formula	functional	VBO (film relative to the substrate) [eV]	CBO (film relative to the substrate) [eV]
LiAlGe (110)/thorium oxyselenide (001) heterojunction	r²SCAN+rVV10 with HSE06 band edges	1.49	0.51
tin selenide (100) (Pnma)/tetragonal hafnium oxide (100) heterojunction	r²SCAN+rVV10 with HSE06 band edges	2.99	-2.33